Ga₃Al₄P₇ (space group #119) was studied in GFN1-xTB (tight binding), where its volume of the unit cell (28 atoms) equals 611.7 Å³ and its volume per atom equals 21.85 Å³.